- CINPb [P3m1]: optB86b-vdW total magnetic moment per atom 0.00 μB/atom
- GeSe₄Yb₂ [P2₁/m]: r²SCAN+rVV10 total magnetic moment per atom 0.01 μB/atom
- CrPt5 [Pm], -1.2% uniaxial strain along [010]: DFT-r2SCAN total magnetic moment per atom 0.00 μB/atom
- HfS₁₀VZr₃ [P3m1]: HSE06+D3(BJ) total magnetic moment per atom 0.07 μB/atom
- C₃Sc₄ [R3̄m]: r²SCAN+rVV10 total magnetic moment per atom 0.00 μB/atom
- SrAgP2O7 [P21/c]: DFT-r2SCAN total magnetic moment per atom 0.00 μB/atom
- Cu₂Fe₂Pd₇ [C2/m]: DFT-r2SCAN total magnetic moment per atom 0.77 μB/atom
- Ca₂LuO₆Ru [C2/m]: vdW-DF-C09 total magnetic moment per atom 0.27 μB/atom
- AgGdO₂ [P6₃/mmc]: r²SCAN+SOC total magnetic moment per atom 1.74 μB/atom
- BaSnO3 [R-3]: DFT-r2SCAN total magnetic moment per atom 0.00 μB/atom
- GaVF3 [Pm-3m]: r²SCAN+U total magnetic moment per atom 0.00 μB/atom
- CoCuTi [I4mm]: DFT-r2SCAN total magnetic moment per atom 0.21 μB/atom
- Al₂Fe₃V [Cmmm]: DFT-r2SCAN total magnetic moment per atom 0.00 μB/atom
- Fe₃S₂Sn₂ [R3̄m]: DFT-r2SCAN total magnetic moment per atom 1.05 μB/atom
- Ba₂ClF₇Zn₂ [P2₁/m]: DFT-r2SCAN total magnetic moment per atom 0.00 μB/atom
- Ga₈LaMn₄ [I4/mmm]: DFT-r2SCAN total magnetic moment per atom 0.00 μB/atom